| crystal | symmetry | case | functional | result |
|---|---|---|---|---|
| aluminum gallium sulfide AlGaS5 | I-4 | - | DFT (PBEsol) | Voigt–Reuss–Hill shear modulus 28.03 GPa; Hill-averaged Young's modulus 64.28 GPa; stiffness matrix element C11 73.43 GPa; stiffness matrix element C12 -15.35 GPa; stiffness matrix element C13 14.64 GPa |
| cesium potassium lithium antimonide CsKLiSb | P2_1/m | fixed CsRbLiSb cell | PET-MAD-S 1.6+D3(BJ) (machine-learned potential) | Voigt–Reuss–Hill shear modulus 7.02 GPa; Hill-averaged Young's modulus 17.48 GPa; Poisson's ratio (Hill) 0.244; polycrystalline longitudinal elastic wave velocity vl 2.574 km s⁻¹; transverse sound velocity vt of the polycrystalline aggregate 1.498 km s⁻¹; ΘD (elastic) 144.8 K |
| Co-Pd-Fe-Ni compound Co6Pd2FeNi | Amm2 | - | MACE-MPA-0 (machine-learned potential) | Voigt–Reuss–Hill shear modulus 58.07 GPa; Hill-averaged Young's modulus 156.7 GPa; max. Γ phonon freq. (computed cell) 242.7 cm-1; formation energy referenced to the Cmcm phases of Co3PdNi and Co3PdFe 4.471 meV per atom; Poisson's ratio (Hill) 0.350; polycrystalline longitudinal elastic wave velocity vl 5.197 km s⁻¹ |
| Li2ZrBr6 | P-31m | - | MACE-MPA-0+D3(BJ) (machine-learned potential) | Voigt–Reuss–Hill shear modulus 11.07 GPa; Hill-averaged Young's modulus 27.75 GPa; stiffness matrix element C11 45.21 GPa; stiffness matrix element C12 10.77 GPa; stiffness matrix element C13 5.97 GPa; stiffness matrix element C33 35.39 GPa |
| GaPOS3 | P1 | - | DFT (PBEsol) | Voigt–Reuss–Hill shear modulus 18.42 GPa; Hill-averaged Young's modulus 44.61 GPa; Poisson's ratio (Hill) 0.211; polycrystalline longitudinal elastic wave velocity vl 4.182 km s⁻¹; transverse sound velocity vt of the polycrystalline aggregate 2.531 km s⁻¹ |
| stannous oxide | Pnma | fixed PbO cell | r2SCAN+rVV10 | Voigt–Reuss–Hill shear modulus 16.54 GPa; Hill-averaged Young's modulus 39.78 GPa; Poisson's ratio (Hill) 0.203 |